## LaYIn₂ (Fm3̄m, cubic)
r²SCAN results
nearest neighbours (La–In): 3.34 Å
nearest neighbours (Y–In): 3.34 Å

## Ti5VN3 (Cmmm)
r²SCAN results
nearest neighbours (V–N): 2.01 Å
nearest neighbours (Ti–N): 2.04 Å